Q: What does r2SCAN+rVV10 give for Ge2BiNbO6 (R3)?
A: The unit cell volume (hexagonal axes) is 472.3 Å³ and the number of atoms in the cell is 30.

Task: estimate the HISS result for In2Ga2BSb5 (I-4m2).
Answer: volume of the conventional unit cell 564.9 Å³, number of formula units Z 2 and volume per atom 28.24 Å³

Q: What does OFR2 give for WIr2In (P4/mmm)?
A: The unit cell volume (4 atoms) is 62.75 Å³ and the volume per atom is 15.69 Å³.

Q: What does PBE give for CoAl7 (P-6m2)?
A: The unit-cell volume is 123.4 Å³ and the number of formula units Z is 1.

Q: What does PET-OMat-S (machine-learned potential) give for In2Ga2P3As (R3m)?
A: The unit cell volume (hexagonal axes) is 585.2 Å³, the number of atoms in the cell is 24 and the volume per atom is 24.38 Å³.

Q: What does HSE06 give for Ca4GeTe2S3 (C2)?
A: The unit cell volume is 534.5 Å³ and the number of atoms in the cell is 20.

Q: What does PBEsol give for PdTe2 (palladium ditelluride) (Pa-3)?
A: The unit-cell volume is 284.3 Å³ and the number of formula units Z is 4.

Q: What does HSE06+D3 give for zinc-blende indium(III) phosphide (F-43m)?
A: The unit-cell volume (8 atoms) is 198.2 Å³.

Task: estimate the PET-OMat-S (machine-learned potential) result for Ag2MnGeTe4 (I-42m) (remark: not the ground state).
Answer: cell volume 426.2 Å³, number of atoms in the cell 16 and volume per atom 26.64 Å³

Q: What does vdW-DF3-opt2 give for BaMgAl3 (F222)?
A: The cell volume is 498.8 Å³ and the number of atoms in the cell is 20.

Q: What does r2SCAN give for ZnP2O6 (zinc metaphosphate) (Aea2)?
A: The unit cell volume is 1322 Å³ and the number of formula units Z is 8.

Task: estimate the r2SCAN result for Pt2Pd2Zn (Immm).
Answer: volume of the unit cell (Z = 2) 147.6 Å³ and volume per atom 14.76 Å³

Q: What does r2SCAN+rVV10 give for KAg2CuCl6 (P1)?
A: The volume of the unit cell is 241.2 Å³, the number of atoms in the cell is 10 and the volume per atom is 24.12 Å³.

Q: What does PBE give for Pb2TiSnO6 (P4/mmm)?
A: The conventional cell volume (Z = 1) is 132.3 Å³.

Task: estimate the PBE result for LiAgBrI (R3m).
Answer: cell volume (hexagonal axes, Z = 3) 315.6 Å³

Task: estimate the SevenNet-l3i5 (machine-learned potential) result for RhPtGa2 (P4/mmm).
Answer: cell volume (Z = 1) 59.34 Å³ and volume per atom 14.83 Å³

Task: estimate the HSE06 result for WCS (P63mc).
Answer: volume of the unit cell (6 atoms) 74.88 Å³

Q: What does vdW-DF2 give for MgMnCu4Zn2 (P4/mmm)?
A: The unit-cell volume (Z = 1) is 117.9 Å³ and the volume per atom is 14.73 Å³.

Q: What does HSE06 give for BaZnAl3 (I-4m2)?
A: The unit cell volume is 231.7 Å³, the number of atoms in the cell is 10 and the volume per atom is 23.17 Å³.

Task: estimate the r2SCAN+U result for SrNiCo2F8 (P2/m).
Answer: cell volume (12 atoms) 157.1 Å³

Q: What does r2SCAN+U give for Co2FeSbO6 (R3)?
A: The conventional cell volume (hexagonal axes) is 324.0 Å³ and the number of atoms in the cell is 30.

Task: estimate the vdW-DF2 result for Na3Sr3P2Sb (P-62m).
Answer: conventional cell volume (Z = 1) 260.1 Å³ and volume per atom 28.90 Å³

Task: estimate the revTPSS result for W3NbC4 (Cmm2).
Answer: unit cell volume 169.7 Å³ and number of atoms in the cell 16

Q: What does r2SCAN+rVV10 give for CsMgAt3 (P63/mmc)?
A: The cell volume V (10 atoms) is 433.7 Å³.

Task: estimate the PBE+U result for CaMnSiO5 (C2/c).
Answer: volume of the unit cell (32 atoms) 362.6 Å³

Task: estimate the SevenNet-l3i5 (machine-learned potential) result for Sr2NiO4 (Fd-3m).
Answer: volume of the conventional unit cell 885.9 Å³ and number of atoms in the cell 56

Task: estimate the PBEsol result for Ga3Al3N4Sb2 (P3m1).
Answer: volume of the unit cell 186.9 Å³ and number of atoms in the cell 12

Task: estimate the r2SCAN result for La3Mg2Pd3In (Amm2).
Answer: volume of the conventional unit cell (Z = 2) 434.7 Å³

Q: What does MACE-MPA-0 (machine-learned potential) give for Ni2SiAs (Pmn21)?
A: The conventional cell volume (8 atoms) is 105.3 Å³.

Task: estimate the SCAN+rVV10 result for FrLaS2 (P63/mmc).
Answer: unit cell volume (8 atoms) 263.6 Å³

Q: What does LDA give for La2Ni3Si (P-6m2)?
A: The unit cell volume is 111.4 Å³ and the number of formula units Z is 1.

Task: estimate the PBE+D3(BJ) result for ZnSnO3 (zinc metastannate) (R32).
Answer: unit cell volume (hexagonal axes) 355.4 Å³, number of formula units Z 6 and volume per atom 11.85 Å³